Calculated properties

formula & symmetry & functional & result \\
\hline
orthorhombic copper indium sulfide & Ama2 & PBEsol & volume of the unit cell (Z = 8) 664.6 Å³ \\
trigonal Nb$_{5}$Ta$_{4}$ & P$\bar{3}$m1 & r²SCAN+SOC & volume of the unit cell 162.0 Å³; number of formula units Z 1 \\
rhombohedral SnZn$_{3}$CdO$_{6}$ & R3m & r²SCAN+D3(BJ) & volume of the unit cell (hexagonal axes) 410.6 Å³; number of atoms in the cell 33; volume per atom 12.44 Å³ \\
tetragonal CoFeNdGe$_{2}$ & I$\bar{4}$m2 & PBEsol & volume of the unit cell 160.1 Å³; number of formula units Z 2; volume per atom 16.01 Å³ \\
tetragonal GaGe & I$\bar{4}$m2 & PBE+SOC & volume of the unit cell 76.70 Å³; number of atoms in the cell 4 \\
tetragonal MoVS$_{5}$ & I4mm & PET-OMat-S (machine-learned potential) & volume of the unit cell 428.3 Å³; number of formula units Z 2; volume per atom 30.59 Å³ \\
C15 TiCo2 & Fd-3m & SevenNet-0 (machine-learned potential) & volume of the unit cell 294.2 Å³; number of atoms in the cell 24; volume per atom 12.26 Å³ \\
tetragonal Be$_{2}$Nb$_{2}$Ge & P4/mbm & r²SCAN & volume of the unit cell (10 atoms) 131.6 Å³ \\
monoclinic BiLaNa$_{2}$Se$_{2}$S$_{2}$ & P2/m & PET-OMat-S (machine-learned potential) & volume of the unit cell (Z = 1) 214.5 Å³ \\
orthorhombic Co$_{2}$Mo & Cmcm & PBEsol & volume of the unit cell (12 atoms) 139.6 Å³ \\
orthorhombic Cd$_{8}$Hg$_{2}$Au$_{4}$Pd$_{3}$Rh$_{2}$ & Cmmm & r²SCAN & volume of the unit cell 685.9 Å³; number of atoms in the cell 38 \\
tetragonal CSn$_{9}$ & I$\bar{4}$ & SevenNet-l3i5 (machine-learned potential) & volume of the unit cell 623.4 Å³; number of formula units Z 2 \\
orthorhombic SnCdAg$_{2}$Te$_{4}$ & Fmm2 & PBEsol & volume of the unit cell 1051 Å³; number of formula units Z 4 \\
monoclinic In$_{4}$Se$_{5}$S & Cm & r²SCAN+D3(BJ) & volume of the unit cell 509.3 Å³; number of formula units Z 2 \\
CsDyRh4Ge4 & P4/mmm & r²SCAN & volume of the unit cell 212.8 Å³; number of formula units Z 1 \\
trigonal Ta$_{3}$CN & P3m1 & r²SCAN & volume of the unit cell 62.85 Å³; number of formula units Z 1 \\
cubic Zn$_{3}$Ni$_{2}$Si & Fd$\bar{3}$m & r²SCAN & volume of the unit cell (Z = 16) 1188 Å³; volume per atom 12.38 Å³ \\
tetragonal carbon disulfide & P4$_{2}$/mnm & HSE06+D3 & volume of the unit cell (Z = 2) 185.5 Å³; volume per atom 30.91 Å³ \\
orthorhombic AuCuPdZr & Pmn2$_{1}$ & r²SCAN & volume of the unit cell (Z = 2) 129.7 Å³ \\
hexagonal PtAs & P6$_{3}$/mmc & r²SCAN & volume of the unit cell (Z = 2) 71.12 Å³ \\
tetragonal ordered Al$_{0.8}$Ga$_{0.2}$As & I$\bar{4}$ & r²SCAN & volume of the unit cell 457.1 Å³; number of atoms in the cell 20 \\
orthorhombic NiCu$_{2}$Y$_{6}$Mg$_{3}$ & Cmmm & r²SCAN+rVV10 & volume of the unit cell 572.6 Å³; number of atoms in the cell 24; volume per atom 23.86 Å³ \\
Pt10PbGe & Pmmm & r²SCAN+rVV10 & volume of the unit cell 188.1 Å³; number of formula units Z 1 \\
monoclinic BiSc$_{2}$S & C2/m & PBEsol & volume of the unit cell 168.7 Å³; number of formula units Z 2 \\